## MgZn4Te5 in P3m1, temperature: 300, mass of: Mg, mass: 65.4
Boltzmann equation in r²SCAN+rVV10, with Mg's mass set to 65.4 results
r2SCAN Boltzmann-transport lattice thermal conductivity κ_lat at 300 K, averaged over x, y and z, with the mass of one element artificially changed: 9.84 W/(m K)
phonon thermal conductivity κph in the highest-κ direction at 300 K, from the Boltzmann equation with r2SCAN and a modified mass for one element: 11.23 W/(m K)
smallest principal component of the lattice thermal conductivity tensor at 300 K from the Boltzmann transport equation with r²SCAN and a modified mass for one element: 7.07 W/(m K)
lattice thermal conductivity anisotropy κ_max/κ_min at 300 K with one element's mass changed (BTE, r2SCAN): 1.59
mean phonon thermal conductivity of the isotopically pure crystal at 300 K from the Boltzmann transport equation in r2SCAN, with the mass of one element altered: 10.19 W/(m K)
average frequency-normalised phonon broadening at 300 K from Boltzmann transport in r2SCAN with a modified mass for one element: 1.09 %

## Ag2InGaTe4 in I-4, temperature: 300, mass of: Ag, mass: 63.5
Boltzmann equation in r²SCAN+rVV10, with Ag's mass set to 63.5 results
r2SCAN Boltzmann-transport lattice thermal conductivity κ_lat at 300 K, averaged over x, y and z, with the mass of one element artificially changed: 1.84 W/(m K)
phonon thermal conductivity κph in the highest-κ direction at 300 K, from the Boltzmann equation with r2SCAN and a modified mass for one element: 1.89 W/(m K)
smallest principal component of the lattice thermal conductivity tensor at 300 K from the Boltzmann transport equation with r²SCAN and a modified mass for one element: 1.74 W/(m K)
lattice thermal conductivity anisotropy κ_max/κ_min at 300 K with one element's mass changed (BTE, r2SCAN): 1.08
mean phonon thermal conductivity of the isotopically pure crystal at 300 K from the Boltzmann transport equation in r2SCAN, with the mass of one element altered: 1.85 W/(m K)
average frequency-normalised phonon broadening at 300 K from Boltzmann transport in r2SCAN with a modified mass for one element: 3.48 %

## Al3N4Sc in Cm, temperature: 300, mass of: Al, mass: 69.7
Boltzmann equation in r²SCAN, with Al's mass set to 69.7 results
r2SCAN Boltzmann-transport lattice thermal conductivity κ_lat at 300 K, averaged over x, y and z, with the mass of one element artificially changed: 72.55 W/(m K)
phonon thermal conductivity κph in the highest-κ direction at 300 K, from the Boltzmann equation with r2SCAN and a modified mass for one element: 90.71 W/(m K)
smallest principal component of the lattice thermal conductivity tensor at 300 K from the Boltzmann transport equation with r²SCAN and a modified mass for one element: 58.44 W/(m K)
lattice thermal conductivity anisotropy κ_max/κ_min at 300 K with one element's mass changed (BTE, r2SCAN): 1.55
mean phonon thermal conductivity of the isotopically pure crystal at 300 K from the Boltzmann transport equation in r2SCAN, with the mass of one element altered: 72.57 W/(m K)
average frequency-normalised phonon broadening at 300 K from Boltzmann transport in r2SCAN with a modified mass for one element: 0.40 %